Q: What does r2SCAN+rVV10 give for XeF<sub>4</sub>(10-2) (P2<sub>1</sub>/c)/CdCN<sub>2</sub>(11-20) (R-3m)?
A: The ideal work of separation (W<sub>sep</sub>) is 0.70 J m⁻², the shortest film–substrate distance is 2.20 Å and the potential step due to the interface dipole is 1.58 eV.

Task: estimate the r2SCAN+rVV10 result for KZnF<sub>3</sub>(100) (Pm-3m)/Ge(100) (Fd-3m).
Answer: ideal work of separation (W<sub>sep</sub>) 0.84 J m⁻², shortest film–substrate distance 2.24 Å and potential step due to the interface dipole -0.37 eV

Task: estimate the r2SCAN+rVV10 result for ZrSi<sub>2</sub>(010) (Cmcm)/NiSi(001) (Pnma).
Answer: ideal work of separation (W<sub>sep</sub>) 3.26 J m⁻², shortest film–substrate distance 2.28 Å and contact potential difference Φ(ZrSi<sub>2</sub>) − Φ(NiSi) -0.0690 eV

Task: estimate the r2SCAN+rVV10 result for In(110) (I4/mmm)/LaZn<sub>5</sub>(10-10) (P6/mmm), fit 2.
Answer: ideal work of separation (W<sub>sep</sub>) 1.90 J m⁻², shortest film–substrate distance 2.60 Å and contact potential difference Φ(In) − Φ(LaZn<sub>5</sub>) 0.0822 eV

Q: What does r2SCAN+rVV10 give for NiAl(110) (Pm-3m)/W(110) (Im-3m)?
A: The ideal work of separation (W<sub>sep</sub>) is 4.42 J m⁻², the shortest film–substrate distance is 2.59 Å and the contact potential difference Φ(NiAl) − Φ(W) is -0.21 eV.

Task: estimate the r2SCAN+rVV10 result for W(110) (Im-3m)/LaOF(101) (P4/nmm) (remark: this method failed a lab check: work of separation).
Answer: ideal work of separation (W<sub>sep</sub>) 1.46 J m⁻²

Q: What does r2SCAN+rVV10 give for Fd-3m NdPt2(100) on Fm-3m ThGe(100)?
A: The ideal work of separation (W<sub>sep</sub>) is 2.50 J m⁻², the shortest film–substrate distance is 2.53 Å and the contact potential difference Φ(NdPt<sub>2</sub>) − Φ(ThGe) is 0.45 eV.

Task: estimate the r2SCAN+rVV10 result for Ag(110) (Fm-3m)/RbLuS<sub>2</sub>(10-14) (R-3m) (remark: this method failed a lab check: work of separation).
Answer: ideal work of separation (W<sub>sep</sub>) 0.860 J m⁻²

Q: What does r2SCAN+rVV10 give for P42/nmc HfO2(001) on I41/a CaZnF4(001)?
A: The ideal work of separation (W<sub>sep</sub>) is 1.98 J m⁻², the shortest film–substrate distance is 2.06 Å and the potential step due to the interface dipole is -0.07 eV.

Q: What does r2SCAN+rVV10 give for V<sub>3</sub>B<sub>4</sub>(001) (Immm)/RuAl(100) (Pm-3m)?
A: The ideal work of separation (W<sub>sep</sub>) is 8.55 J m⁻², the shortest film–substrate distance is 2.27 Å and the contact potential difference Φ(V<sub>3</sub>B<sub>4</sub>) − Φ(RuAl) is -0.156 eV.

Q: What does r2SCAN+rVV10 give for BaPbO<sub>3</sub>(121) (Imma)/ZrO<sub>2</sub>(100) (P4<sub>2</sub>/nmc)?
A: The ideal work of separation (W<sub>sep</sub>) is 2.02 J m⁻², the shortest film–substrate distance is 2.01 Å and the potential step due to the interface dipole is 0.05 eV.

Task: estimate the r2SCAN+rVV10 result for CsH(100) (Fm-3m)/AcOBr(001) (P4/nmm).
Answer: ideal work of separation (W<sub>sep</sub>) 0.18 J m⁻², shortest film–substrate distance 3.89 Å and potential step due to the interface dipole -0.45 eV